GeSiTe3 [P-31m, No. 162] by r2SCAN+rVV10 → shear elastic modulus 13.0 GPa, Young's modulus E 34.2 GPa, Poisson's coefficient ν 0.32, crystallographic density Dx 5.54 g/cm^3, bulk modulus (K) 27.8 GPa, Ranganathan–Ostoja-Starzewski anisotropy index 2.7
HgC4N2H4Br2 [Imma, No. 74] by r2SCAN+rVV10 → shear elastic modulus 5.3 GPa, Young's modulus E 14.5 GPa, Poisson's coefficient ν 0.36, crystallographic density Dx 4.01 g/cm^3, bulk modulus (K) 16.3 GPa, Ranganathan–Ostoja-Starzewski anisotropy index 5.2
AgAuGa2Te4 [Pc, No. 7] by r2SCAN+rVV10 → shear elastic modulus 19 GPa, Young's modulus E 51 GPa
Heusler Co2TiAl by r2SCAN → shear elastic modulus 122 GPa, Young's modulus E 297 GPa, Poisson's coefficient ν 0.21, crystallographic density Dx 6.49 g/cm^3, bulk modulus (K) 173 GPa, Ranganathan–Ostoja-Starzewski anisotropy index 0.13
TlBiTiSnO6 [R3m, No. 160] by r2SCAN → shear elastic modulus 50 GPa, Young's modulus E 128 GPa
Tl3VSe4 [I-43m] by r2SCAN+rVV10 → shear elastic modulus 8.8 GPa, Young's modulus E 24.0 GPa, Poisson's coefficient ν 0.36, crystallographic density Dx 7.05 g/cm^3, bulk modulus (K) 27.8 GPa, Ranganathan–Ostoja-Starzewski anisotropy index 2.2
Fe3Co2 [R-3m] by r2SCAN → shear elastic modulus 106 GPa, Young's modulus E 270 GPa, Poisson's coefficient ν 0.27, crystallographic density Dx 8.27 g/cm^3, bulk modulus (K) 193 GPa, Ranganathan–Ostoja-Starzewski anisotropy index 0.53
CuBe2GaTe4 [I-4, No. 82] by r2SCAN → shear elastic modulus 35 GPa, Young's modulus E 87 GPa
BaSc2IrGe [P4/nmm, No. 129] by r2SCAN → shear elastic modulus 18 GPa, Young's modulus E 41 GPa
NaSiBO4 [P6_3, No. 173] by r2SCAN → shear elastic modulus 74.6 GPa, Young's modulus E 176 GPa, Poisson's coefficient ν 0.18, crystallographic density Dx 2.92 g/cm^3, bulk modulus (K) 92.3 GPa, Ranganathan–Ostoja-Starzewski anisotropy index 0.04
Y2Au2Al3 [C2/m, No. 12] by r2SCAN → shear elastic modulus 56.7 GPa, Young's modulus E 143 GPa, Poisson's coefficient ν 0.27, crystallographic density Dx 7.71 g/cm^3, bulk modulus (K) 102 GPa, Ranganathan–Ostoja-Starzewski anisotropy index 0.21
Sm2O2S [P-3m1] by r2SCAN → shear elastic modulus 64.7 GPa, Young's modulus E 165 GPa, Poisson's coefficient ν 0.27, crystallographic density Dx 6.83 g/cm^3, bulk modulus (K) 121 GPa, Ranganathan–Ostoja-Starzewski anisotropy index 0.10; vs expt.: density 6.87 g/cm³ (X-ray)
B5CN4 [Immm] by r2SCAN → shear elastic modulus 83 GPa, Young's modulus E 203 GPa
Ni7O8 [Cmmm, No. 65] by r2SCAN+U → shear elastic modulus 88 GPa, Young's modulus E 227 GPa
KCuHfTe3 [Cmcm, No. 63] by r2SCAN+rVV10 → shear elastic modulus 20 GPa, Young's modulus E 49 GPa
MgMnO2 [R-3m, No. 166] by r2SCAN+U → shear elastic modulus 94.0 GPa, Young's modulus E 236 GPa, Poisson's coefficient ν 0.26, crystallographic density Dx 4.55 g/cm^3, bulk modulus (K) 162 GPa, Ranganathan–Ostoja-Starzewski anisotropy index 0.18